Calculated properties

r2SCAN predicts that monoclinic Cs$_{5}$Mn$_{2}$O$_{6}$ (C2/m) has a mass density of 4.58 g/cc and an energy of cohesion of 3.77 eV/atom.
r²SCAN+rVV10 gives cubic BaThAs$_{2}$ (Fd-3m) a mass density of 6.82 g/cc and an energy of cohesion of 5.25 eV/atom.
r2SCAN gives cubic TbTaOs$_{2}$ (Fm-3m) a mass density of 17.08 g/cc, a decomposition energy (negative if stable) of 126 meV/atom and a density of states at the Fermi energy of 0.13 per eV per atom.
r2SCAN predicts that Ti$_{2}$ZnC MAX phase has a mass density of 5.25 g/cc, an energy of cohesion of 5.23 eV/atom and a density of states at the Fermi energy of 0.51 per eV per atom.
r2SCAN predicts that BaGa2H (P3m1) has a mass density of 5.35 g/cc, a decomposition energy (negative if stable) of 77 meV/atom, an energy of cohesion of 3.00 eV/atom and a density of states at the Fermi energy of 0.08 per eV per atom.
r2SCAN gives L10 AgAu (P4/mmm) a mass density of 14.57 g/cc, a decomposition energy (negative if stable) of -8 meV/atom, an energy of cohesion of 3.21 eV/atom and a density of states at the Fermi energy of 0.26 per eV per atom.
PBE predicts that tetragonal YFeNi (P4/nmm) has a mass density of 6.32 g/cc, a decomposition energy (negative if stable) of 262 meV/atom, an energy of cohesion of 4.65 eV/atom and a density of states at the Fermi energy of 1.30 per eV per atom.
PBE gives monoclinic KCr$_{5}$Te$_{8}$ (C2/m) a mass density of 5.76 g/cc, a decomposition energy (negative if stable) of -2 meV/atom, an energy of cohesion of 3.23 eV/atom and a density of states at the Fermi energy of 0.11 per eV per atom.
r²SCAN+rVV10 gives rhombohedral CsCrTe$_{2}$ (R-3m) a mass density of 5.68 g/cc, a decomposition energy (negative if stable) of -11 meV/atom and an energy of cohesion of 3.18 eV/atom.
r²SCAN+rVV10 gives MgAs4 (P41212) a mass density of 4.65 g/cc, a decomposition energy (negative if stable) of -43 meV/atom and an energy of cohesion of 3.11 eV/atom. As measured, it has a density of 4.62 g/cm³.
PBE predicts that orthorhombic tellurium (Immm) has a mass density of 6.35 g/cc, a decomposition energy (negative if stable) of 85 meV/atom, an energy of cohesion of 2.33 eV/atom and a density of states at the Fermi energy of 0.43 per eV per atom. When Te (P3121) is measured, the cohesive energy is 46 kcal/mol (heat of sublimation). When Te (rhombic) is measured, the density is 6.24 g/cm³ (293 K).
r2SCAN gives Pb2Ga2S5 (I-4m2) a mass density of 5.65 g/cc, a decomposition energy (negative if stable) of 228 meV/atom, an energy of cohesion of 3.45 eV/atom and a density of states at the Fermi energy of 0.20 per eV per atom. As measured, Pb2Ga2S5 (orthorhombic, Pbca) has a density of 5.85 g/cm³ (calculated from lattice parameters, X-ray diffraction).
r2SCAN predicts that hexagonal TaVN$_{2}$ (P6$_{3}$/mmc) has a mass density of 10.88 g/cc, a decomposition energy (negative if stable) of 85 meV/atom, an energy of cohesion of 6.82 eV/atom and a density of states at the Fermi energy of 0.29 per eV per atom.
r²SCAN+rVV10 predicts that tetragonal potassium germanium tribromide (I4/mcm) has a mass density of 3.74 g/cc, a decomposition energy (negative if stable) of 31 meV/atom and an energy of cohesion of 3.02 eV/atom.
r²SCAN+rVV10 predicts that orthorhombic CsNb$_{3}$O$_{2}$N$_{4}$ (Immm) has a mass density of 5.20 g/cc, a decomposition energy (negative if stable) of 34 meV/atom and an energy of cohesion of 6.24 eV/atom.
r2SCAN predicts that chalcopyrite BeSnAs2 (I-42d) has a mass density of 5.18 g/cc and a decomposition energy (negative if stable) of -88 meV/atom.
r2SCAN predicts that LaMnRuO6 (P312) has a mass density of 5.63 g/cc and an energy of cohesion of 5.61 eV/atom.
r²SCAN+U gives tetragonal copper(I) chromite (I4$_{1}$/amd) a mass density of 6.04 g/cc and a decomposition energy (negative if stable) of 251 meV/atom.
r²SCAN+rVV10 predicts that orthorhombic Rb$_{2}$Be$_{5}$F$_{12}$ (C222) has a mass density of 2.67 g/cc, a decomposition energy (negative if stable) of 79 meV/atom and an energy of cohesion of 5.06 eV/atom.
r2SCAN predicts that monoclinic Na$_{2}$HgTiO$_{4}$ (P2/c) has a mass density of 5.99 g/cc, a decomposition energy (negative if stable) of 19 meV/atom and an energy of cohesion of 4.41 eV/atom.
r2SCAN predicts that tetragonal Li$_{4}$RhO$_{4}$ (P4$_{2}$/mcm) has a mass density of 3.23 g/cc, a decomposition energy (negative if stable) of 358 meV/atom and an energy of cohesion of 3.93 eV/atom.
r2SCAN gives tetragonal CsCuHgTe$_{2}$ (I-4m2) a mass density of 6.66 g/cc, a decomposition energy (negative if stable) of 81 meV/atom and an energy of cohesion of 2.39 eV/atom.
r²SCAN+rVV10 predicts that BiGeTe3 (R-3) has a mass density of 6.51 g/cc, a decomposition energy (negative if stable) of -30 meV/atom and an energy of cohesion of 3.02 eV/atom.
r²SCAN+rVV10 predicts that trigonal CaMg$_{5}$Sb$_{2}$As$_{2}$ (P-3m1) has a mass density of 3.77 g/cc, a decomposition energy (negative if stable) of 32 meV/atom and an energy of cohesion of 3.10 eV/atom.